Calculations on trigonal Mg2AsI3Br4 (P-3, trigonal) with r2SCAN with independent particles and HSE06's gap yield a Abbe number of 11.0, a spread of the onset of absorption between polarisations of 0.04 eV, an electronic permittivity by independent particles of 3.76, a limiting solar efficiency of a film 500 nm thick of 1.9 % and an absorption coefficient at 589 nm of 0.00 per μm.